DFT results

Compound & Symmetry & Theory & Result \\
\hline
Y2CI2 & R-3m & r²SCAN+D3(BJ) & conventional cell volume (hexagonal axes, 15 atoms) 404.4 Å³ \\
Pt$_{3}$TeS$_{5}$ & Cm & vdW-DF-C09 & volume of the unit cell 343.2 Å³; number of formula units Z 2 \\
Co2IO6 & P42nm & r2SCAN meta-GGA & unit cell volume (Z = 2) 181.6 Å³; volume per atom 10.09 Å³ \\
Cs$_{3}$La$_{2}$AcSe$_{6}$ & C2/m & r²SCAN+rVV10 & volume of the conventional unit cell 877.2 Å³; number of atoms in the cell 24 \\
NaLi3Ca4Tl4Sn4 & P-43m & r²SCAN+D3(BJ)-ATM & cell volume V 407.0 Å³; number of formula units Z 1; volume per atom 25.43 Å³ \\
RbH2PO4 & I-42d & r2SCAN meta-GGA & unit cell volume (32 atoms) 416.0 Å³ \\
ScNbMn$_{4}$ & R3m & r²SCAN+rVV10 & unit cell volume (hexagonal axes, 18 atoms) 275.6 Å³ \\
Pd$_{3}$CuAu$_{2}$In$_{6}$ & R$\bar{3}$ & OFR2 & unit-cell volume (hexagonal axes) 734.2 Å³; number of atoms in the cell 36; volume per atom 20.39 Å³ \\
Cs$_{2}$RuRh$_{3}$Sb$_{4}$ & C222 & DFT (PBEsol) & volume of the conventional unit cell 541.6 Å³; number of atoms in the cell 20; volume per atom 27.08 Å³ \\
Sn2C3 & R3m & rev-vdW-DF2 & conventional cell volume (hexagonal axes, 30 atoms) 426.9 Å³ \\
Nb$_{2}$Mn$_{3}$Fe & P6$_{3}$/mmc & r2SCAN meta-GGA & unit-cell volume (Z = 2) 166.3 Å³ \\
B2 cesium bromide & - & MACE-MPA-0+D3(BJ) (machine-learned potential) & volume of the conventional unit cell (Z = 1) 79.74 Å³ \\
Ba$_{2}$InSbSe$_{5}$ & Cmc2$_{1}$ & DFT (PBEsol) & unit-cell volume (Z = 4) 1050 Å³ \\
HfAl$_{4}$GeSb & Pmm2 & r2SCAN meta-GGA & conventional cell volume (14 atoms) 300.3 Å³; volume per atom 21.45 Å³ \\
ZrTiSiGe & Pm & DFT (PBEsol) & volume of the unit cell 65.75 Å³; number of formula units Z 1 \\
silicon monoselenide (SiSe) & Pmma & r²SCAN+rVV10 & unit-cell volume 106.0 Å³; number of atoms in the cell 4 \\